DFT results

YScGaN3 in P3m1 / HSE06 / theoretical minimum direct energy gap 2.960 eV
CsCrCl3 (cesium chromium trichloride) in No. 221 / r2SCAN+rVV10 / heat of formation -1.89 eV atom⁻¹
beryllium-doped GaSe with a dopant concentration of 10^16.55 cm⁻³, grown at 550 °C and anion share 1 / VASP (PBEsol with hybrid band edges) / log10 of the p-type carrier density in 1/cm³ 13.67 / supersaturation of the dopant 0.134 eV
InScTl2Cl6 in No. 225 / r2SCAN / hole DOS mass 1.594 m_0 / energy separation between the highest and second-highest valence bands at the VBM k-point 2.36 eV / mean effective mass ratio max(me*, mh*)/min(me*, mh*) 1.71 / average effective mass of the heavier carrier 1.17 m_0
InPtNd in No. 62 / PBE / theoretical density 10.70 g cm⁻³ / energy relative to competing phases 21 meV/atom / D(EF) 0.53 per eV per atom
K2TiF6 (potassium hexafluorotitanate) in No. 164 / r2SCAN / magnetic moment 0.00 μB per atom
GaPt in No. 62 / r2SCAN / theoretical density 13.17 g cm⁻³ / energy relative to competing phases -72 meV/atom / cohesive energy (E_coh) 4.97 eV atom⁻¹ / D(EF) 0.25 per eV per atom
Zn12Sc in No. 139 / r2SCAN+rVV10 / heat of formation -0.17 eV atom⁻¹